Simulation summary

With DFT (PBEsol), we obtain for SnSi2O6 (C222, #21) (P2 order with 67% unlike pairs) (remark: doubtful: a label or description may not fit the structure that was computed) a ΔE relative to the C222 ordered structure (67% unlike pairs) of 16.47 meV per atom.